DFT results

Calculations on SrCuAtO$_{6}$ [P312, No. 149] with r²SCAN+U yield a magnitude of the Cu spin magnetic moment with spin-orbit coupling of 1.00 μ_B and a magnitude of the O spin magnetic moment with spin-orbit coupling of 0.15 μ_B.
With r2SCAN meta-GGA, we obtain for Cs3K2OsO6 [C2/m] a magnitude of the Os spin magnetic moment with spin-orbit coupling of 0.40 μ_B and a total spin magnetic moment with spin-orbit coupling of 0.93 μB per formula unit.
Calculations on the potassium gallium neptunium chloride K$_{2}$GaNpCl$_{6}$ [R3, No. 146] with r²SCAN+U yield a magnitude of the Np spin magnetic moment with spin-orbit coupling of 3.57 μ_B and a total spin magnetic moment with spin-orbit coupling of 3.88 μB per formula unit.
With r²SCAN+rVV10, we obtain for Na2GaPuBr6 [R3] a magnitude of the Pu spin magnetic moment with spin-orbit coupling of 4.64 μ_B and a total spin magnetic moment with spin-orbit coupling of 4.86 μB per formula unit.
With r²SCAN+rVV10, we obtain for TaMoSe$_{2}$S$_{2}$ [P-6m2, No. 187] a magnitude of the Ta spin magnetic moment with spin-orbit coupling of 0.00 μ_B and a total spin magnetic moment with spin-orbit coupling of 0.00 μB per formula unit.
Calculations on TiCoPtGa intermetallic [F-43m, No. 216] with r2SCAN meta-GGA yield a magnitude of the Co spin magnetic moment with spin-orbit coupling of 1.71 μ_B, a magnitude of the Pt spin magnetic moment with spin-orbit coupling of 0.18 μ_B and a total spin magnetic moment with spin-orbit coupling of 1.99 μB per formula unit.
With r²SCAN+U, we obtain for spiroffite (Mn$_{2}$Te$_{3}$O$_{8}$) a magnitude of the Mn spin magnetic moment with spin-orbit coupling of 4.17 μ_B.
With r2SCAN meta-GGA, we obtain for the rubidium yttrium plutonium oxide Rb$_{3}$Y$_{3}$PuO$_{8}$ [R-3m, No. 166] a magnitude of the Pu spin magnetic moment with spin-orbit coupling of 3.36 μ_B and a total spin magnetic moment with spin-orbit coupling of 3.83 μB per formula unit.